Simulation summary

K2SrZn2Se2S2 in Cm by hybrid DFT (HSE06) -> unit-cell volume (18 atoms) 496.1 Å³
Ba2AlNbO6 in Fm-3m by MACE-MPA-0 (machine-learned potential) -> unit-cell volume (Z = 4) 522.1 Å³, volume per atom 13.05 Å³
PdIn3 in Pmmn by DFT (PBEsol) -> unit-cell volume 172.2 Å³, number of formula units Z 2
MnAl2O4 spinel by r2SCAN+U, at 300 K with vibrations -> unit-cell volume (56 atoms) 559.4 Å³
HfTa in Cmme by r2SCAN+rVV10 -> unit-cell volume (Z = 4) 158.1 Å³
CrMoB4 in Immm by MACE-MPA-0 (machine-learned potential) -> unit-cell volume 100.4 Å³, number of formula units Z 2
Ti6Si2B in P-62m by DFT (r2SCAN) -> unit-cell volume 131.2 Å³, number of atoms in the cell 9, volume per atom 14.58 Å³
MoSeTe in R3m by r2SCAN+rVV10 -> unit-cell volume (hexagonal axes, Z = 3) 207.5 Å³
NiCuAl2 in P4/mmm by DFT (PBE) -> unit-cell volume 50.66 Å³, number of atoms in the cell 4
ordered W0.5Mo0.5 in R-3m by RPBE -> unit-cell volume (hexagonal axes, 6 atoms) 99.49 Å³
AuZn3 in Pm-3m by hybrid DFT (HSE06) -> unit-cell volume 61.11 Å³, number of formula units Z 1
Cs2AgAlCl6 in Fm-3m by rev-vdW-DF2 -> unit-cell volume (40 atoms) 1071 Å³
Sn2Si3C4Ge in R3m by MS-PBEl -> unit-cell volume (hexagonal axes) 438.4 Å³, number of atoms in the cell 30, volume per atom 14.61 Å³
AuCu3-type YSn3 in Pm-3m by DFT (PBEsol) -> unit-cell volume (Z = 1) 100.2 Å³, volume per atom 25.06 Å³
Ga26SnN27 in Fm-3m by r2SCANh -> unit-cell volume 2043 Å³, number of atoms in the cell 216
Ga4AlAs5 in Cm by DFT (PBE) -> unit-cell volume 478.2 Å³, number of formula units Z 2, volume per atom 23.91 Å³
Zn2Ta2O7 in C2/m by r2SCAN+rVV10 -> unit-cell volume 292.2 Å³, number of formula units Z 2
Hg6S2TeSe3 in P1 by r2SCAN+D3(BJ)-ATM -> unit-cell volume 346.3 Å³, number of atoms in the cell 12
BaFe2O4 in Cmc21 by hybrid DFT (HSE06) -> unit-cell volume 873.0 Å³, number of atoms in the cell 56
Co2Rh2CuB2 in Cmmm by DFT (r2SCAN) -> unit-cell volume (14 atoms) 142.1 Å³, volume per atom 10.15 Å³
BaSb2B2O7 in R32 by MACE-MPA-0+D3(BJ) (machine-learned potential) -> unit-cell volume (hexagonal axes, Z = 3) 501.1 Å³
NbPtPd4 in P2/m by r2SCAN-L -> unit-cell volume 93.56 Å³, number of atoms in the cell 6, volume per atom 15.59 Å³
Lu4N3 in I4/mmm by DFT (r2SCAN) -> unit-cell volume 213.9 Å³, number of formula units Z 2, volume per atom 15.28 Å³
wurtzite CdTe in P63mc by DFT (PBEsol) -> unit-cell volume (4 atoms) 137.3 Å³